Computed values

## ZrO2 in C2/m, (001) surface, 13.0 Å film
HISS+SOC results
surface ionization energy: 9.81 eV

## D019 Mn3Ge, (11-20) in-plane biaxial strain of -2.4%
r²SCAN results
total magnetic moment per atom: 2.49 μB per atom
lab value: unstrained Mn3Ge (D0_22, I4/mmm): saturation moment per atom 0.23 μB (298 K, composition Mn3.4Ge)

## Fe2(OH)3Cl in P21/c
HSE results
max abs(m) in Fe atomic spheres: 3.44 Bohr magnetons

## trigonal CaCu2As2 in P-3m1, No. 164
GGA-PBEsol results
ΔHf: -0.42 eV per atom